{"formula": "Y3HfSb4", "sg": "P2/c", "xc": "r²SCAN+rVV10", "DOS at the Fermi level (SOC included) [per eV per atom]": 0.28}
{"formula": "VCu3Ba2S6", "sg": "C2/c, no. 15", "xc": "DFT-r2SCAN", "highest longitudinal-optic (LO) polar mode frequency [cm⁻¹]": 499}
{"formula": "Sc2Se2S", "sg": "Fddd", "xc": "r²SCAN+rVV10", "crystal density [g/cm³]": 4.07, "energy relative to competing phases [meV per atom]": 4, "cohesive energy (E_coh) [eV per atom]": 5.43}
{"formula": "Cu4Ag", "sg": "P4/nmm, no. 129", "case": "(101)-oriented surface, t_film = 10.7 Å", "xc": "DFT-r2SCAN", "remark": "doubtful: this method may have relaxed the cell to another structure than the given one", "E_surf [J/m2]": 1.56}